First-principles data

Crystal; Space group; Case; Method; Electronic permittivity, as AMSET was given it
Cu2SnBr6; R-3; -; perturbation theory (r2SCAN); 6.8
In2Al2GeTe4; C2; temperature: 600, bands: hse06, carriers: electrons, doping: 19; perturbation theory (r2SCAN); 9.0